Computed values

chalcopyrite BeSnAs<sub>2</sub> was studied in at 0 K, r2SCAN, where its max. clamped EO coefficient r<sub>ij</sub> equals 1.38 pm/V, its constant-strain n³r normalised by the permittivity along the field for the most favourable direction equals 4.19 pm/V and its maximum n³r (clamped) equals 55.3 pm/V.
Within at 0 K, r2SCAN, Cu1 Ge1 S7 Sm3 (P6<sub>3</sub>) is found to have a max. clamped EO coefficient r<sub>ij</sub> of 0.98 pm/V, a constant-strain n³r normalised by the permittivity along the field for the most favourable direction of 1.02 pm/V and a maximum n³r (clamped) of 17.6 pm/V.